Simulation summary

formula & symmetry & theory & remark & result \\
\hline
LiSmEuS3 & C2/m & r²SCAN & - & hull distance 0.0 meV per atom; electronic DOS g(EF) 0.28 per eV per atom; unenhanced Sommerfeld coefficient γ 4.02 mJ/(mol K²); density 4.97 g/cm3; net magnetic moment excluding Sm 4f moments 0.00 μB per formula unit \\
V12CrGa3 & Pmmm & r²SCAN & - & hull distance 30 meV per atom; E_coh 4.43 eV per atom; electronic DOS g(EF) 0.80 per eV per atom; unenhanced Sommerfeld coefficient γ 30.1 mJ/(mol K²); density 6.78 g/cm3 \\
Zr8MnGa2 & Immm & r²SCAN & - & hull distance 143 meV per atom; E_coh 5.12 eV per atom; electronic DOS g(EF) 0.69 per eV per atom; unenhanced Sommerfeld coefficient γ 18.0 mJ/(mol K²); density 6.82 g/cm3 \\
TiRhGa & P63/mmc & r²SCAN & - & hull distance 19 meV per atom; E_coh 5.11 eV per atom; electronic DOS g(EF) 0.34 per eV per atom; unenhanced Sommerfeld coefficient γ 2.43 mJ/(mol K²); density 8.40 g/cm3 \\
ZrPd5Au2 & Pbam & r²SCAN & - & hull distance 21 meV per atom; E_coh 4.61 eV per atom; electronic DOS g(EF) 0.29 per eV per atom; unenhanced Sommerfeld coefficient γ 5.52 mJ/(mol K²); density 13.09 g/cm3; formation energy E_f calculated with spin–orbit coupling (SOC) -0.491 eV per atom \\
PmTbIn2Te4 & P2/m & r²SCAN+rVV10 & 4f levels left out & hull distance 28 meV per atom; electronic DOS g(EF) 0.03 per eV per atom; unenhanced Sommerfeld coefficient γ 0.48 mJ/(mol K²); density 6.40 g/cm3; formation energy E_f calculated with spin–orbit coupling (SOC) -1.134 eV per atom \\
Pt5HgP & P4/mmm & r²SCAN & - & hull distance 0.0 meV per atom; E_coh 4.86 eV per atom; electronic DOS g(EF) 0.39 per eV per atom; unenhanced Sommerfeld coefficient γ 6.44 mJ/(mol K²); density 18 g/cm3; formation energy E_f calculated with spin–orbit coupling (SOC) -0.226 eV per atom \\
Nb4InSnC2 & P-6m2 & r²SCAN & - & hull distance 6 meV per atom; E_coh 6.33 eV per atom; electronic DOS g(EF) 0.45 per eV per atom; unenhanced Sommerfeld coefficient γ 8.56 mJ/(mol K²); density 8.24 g/cm3; formation energy E_f calculated with spin–orbit coupling (SOC) -0.501 eV per atom \\
BaCa3Pt & Pm-3m & r²SCAN & - & hull distance 32 meV per atom; E_coh 3.28 eV per atom; electronic DOS g(EF) 0.62 per eV per atom; unenhanced Sommerfeld coefficient γ 7.30 mJ/(mol K²); density 3.93 g/cm3; formation energy E_f calculated with spin–orbit coupling (SOC) -0.463 eV per atom \\
BaCa2Au3 & Cmmm & r²SCAN & - & hull distance 67 meV per atom; E_coh 3.51 eV per atom; electronic DOS g(EF) 0.62 per eV per atom; unenhanced Sommerfeld coefficient γ 8.76 mJ/(mol K²); density 8.56 g/cm3; formation energy E_f calculated with spin–orbit coupling (SOC) -0.762 eV per atom \\
La2MnPt4Sn3 & P-4m2 & r²SCAN & - & hull distance 59 meV per atom; E_coh 5.30 eV per atom; electronic DOS g(EF) 0.49 per eV per atom; unenhanced Sommerfeld coefficient γ 11.5 mJ/(mol K²); density 11 g/cm3; formation energy E_f calculated with spin–orbit coupling (SOC) -0.914 eV per atom \\
Er5Bi3 & Pnma & r²SCAN+rVV10 & 4f levels left out & hull distance 0.0 meV per atom; electronic DOS g(EF) 0.66 per eV per atom; unenhanced Sommerfeld coefficient γ 12.40 mJ/(mol K²); density 10.86 g/cm3; formation energy E_f calculated with spin–orbit coupling (SOC) -0.800 eV per atom \\
FeNi3Ga2 & P-3m1 & r²SCAN & - & hull distance 25 meV per atom; E_coh 4.34 eV per atom; electronic DOS g(EF) 0.60 per eV per atom; unenhanced Sommerfeld coefficient γ 8.52 mJ/(mol K²); density 8.77 g/cm3 \\
Ni2O(PO4) & Pnma & r²SCAN+U & - & hull distance 47 meV per atom; electronic DOS g(EF) 0.19 per eV per atom; unenhanced Sommerfeld coefficient γ 3.60 mJ/(mol K²); density 4.59 g/cm3 \\
MgRu2Al3 & P4/mmm & r²SCAN & - & hull distance 70 meV per atom; E_coh 4.75 eV per atom; electronic DOS g(EF) 0.21 per eV per atom; unenhanced Sommerfeld coefficient γ 2.94 mJ/(mol K²); density 5.78 g/cm3 \\
HfTaMn & I4mm & r²SCAN & - & hull distance 112 meV per atom; E_coh 5.84 eV per atom; electronic DOS g(EF) 0.84 per eV per atom; unenhanced Sommerfeld coefficient γ 5.94 mJ/(mol K²); density 13.93 g/cm3; formation energy E_f calculated with spin–orbit coupling (SOC) 0.002 eV per atom \\
Sc6NiSb2 & P-62m & r²SCAN & - & hull distance 9 meV per atom; E_coh 4.47 eV per atom; electronic DOS g(EF) 0.66 per eV per atom; unenhanced Sommerfeld coefficient γ 13.95 mJ/(mol K²); density 4.80 g/cm3; formation energy E_f calculated with spin–orbit coupling (SOC) -0.704 eV per atom \\
CrMnFeGa & I-4m2 & r²SCAN & - & hull distance 87 meV per atom; E_coh 3.60 eV per atom; electronic DOS g(EF) 0.77 per eV per atom; unenhanced Sommerfeld coefficient γ 7.24 mJ/(mol K²); density 7.26 g/cm3 \\
YFe5P3 & Pnma & r²SCAN & - & hull distance 22 meV per atom; E_coh 4.80 eV per atom; electronic DOS g(EF) 0.46 per eV per atom; unenhanced Sommerfeld coefficient γ 9.81 mJ/(mol K²); density 6.39 g/cm3 \\
Th2Ni17-type Y2Zn17 & - & r²SCAN & - & hull distance 0.0 meV per atom; E_coh 2.03 eV per atom; electronic DOS g(EF) 0.23 per eV per atom; unenhanced Sommerfeld coefficient γ 10.5 mJ/(mol K²); density 7.29 g/cm3 \\
RuIr3O8 & Immm & r²SCAN & - & hull distance 0.0 meV per atom; E_coh 5.22 eV per atom; electronic DOS g(EF) 0.42 per eV per atom; unenhanced Sommerfeld coefficient γ 11.9 mJ/(mol K²); density 10.55 g/cm3; formation energy E_f calculated with spin–orbit coupling (SOC) -1.042 eV per atom \\
LaMgCuSi2 & I-4m2 & r²SCAN & - & hull distance 65 meV per atom; E_coh 4.28 eV per atom; electronic DOS g(EF) 0.28 per eV per atom; unenhanced Sommerfeld coefficient γ 3.35 mJ/(mol K²); density 4.92 g/cm3 \\
YAuSi & Immm & r²SCAN & - & hull distance 28 meV per atom; E_coh 4.96 eV per atom; electronic DOS g(EF) 0.37 per eV per atom; unenhanced Sommerfeld coefficient γ 2.64 mJ/(mol K²); density 8.44 g/cm3; formation energy E_f calculated with spin–orbit coupling (SOC) -0.919 eV per atom \\
Ir2In2B & Immm & r²SCAN & - & hull distance 0.0 meV per atom; E_coh 5.34 eV per atom; electronic DOS g(EF) 0.29 per eV per atom; unenhanced Sommerfeld coefficient γ 3.45 mJ/(mol K²); density 13.02 g/cm3; formation energy E_f calculated with spin–orbit coupling (SOC) -0.267 eV per atom \\
Pu3Br7Cl & P3m1 & r²SCAN+rVV10 & - & hull distance 67 meV per atom; E_coh 4.01 eV per atom; electronic DOS g(EF) 0.77 per eV per atom; unenhanced Sommerfeld coefficient γ 19.9 mJ/(mol K²); density 5.63 g/cm3; formation energy E_f calculated with spin–orbit coupling (SOC) -1.893 eV per atom \\
Mg8Au2Al & Imm2 & r²SCAN & - & hull distance 44 meV per atom; E_coh 2.47 eV per atom; electronic DOS g(EF) 0.29 per eV per atom; unenhanced Sommerfeld coefficient γ 7.5 mJ/(mol K²); density 4.70 g/cm3; formation energy E_f calculated with spin–orbit coupling (SOC) -0.288 eV per atom \\
Tl5Os2Br12 & P-1 & r²SCAN+rVV10 & - & hull distance 114 meV per atom; E_coh 2.99 eV per atom; electronic DOS g(EF) 0.39 per eV per atom; unenhanced Sommerfeld coefficient γ 17.3 mJ/(mol K²); density 6.07 g/cm3; formation energy E_f calculated with spin–orbit coupling (SOC) -0.490 eV per atom \\
Sc2ZnC & P63/mmc & r²SCAN & - & hull distance 139 meV per atom; E_coh 4.73 eV per atom; electronic DOS g(EF) 0.34 per eV per atom; unenhanced Sommerfeld coefficient γ 3.20 mJ/(mol K²); density 4.09 g/cm3 \\
DyMgAg & P-62m & r²SCAN & - & hull distance 0.0 meV per atom; electronic DOS g(EF) 0.75 per eV per atom; unenhanced Sommerfeld coefficient γ 5.31 mJ/(mol K²); density 7.03 g/cm3 \\
Ni7GaSb2 & I4/mmm & r²SCAN & - & hull distance 79 meV per atom; E_coh 4.18 eV per atom; electronic DOS g(EF) 0.53 per eV per atom; unenhanced Sommerfeld coefficient γ 12.6 mJ/(mol K²); density 8.77 g/cm3; formation energy E_f calculated with spin–orbit coupling (SOC) -0.132 eV per atom \\
Sr2Pt3Zn4Sn & P-4m2 & r²SCAN & - & hull distance 59 meV per atom; E_coh 3.64 eV per atom; electronic DOS g(EF) 0.30 per eV per atom; unenhanced Sommerfeld coefficient γ 7.1 mJ/(mol K²); density 9.34 g/cm3; formation energy E_f calculated with spin–orbit coupling (SOC) -0.637 eV per atom \\
PtZn2Ga & P63/mmc & r²SCAN & - & hull distance 2 meV per atom; E_coh 3.33 eV per atom; electronic DOS g(EF) 0.21 per eV per atom; unenhanced Sommerfeld coefficient γ 1.92 mJ/(mol K²); density 10.51 g/cm3; formation energy E_f calculated with spin–orbit coupling (SOC) -0.456 eV per atom \\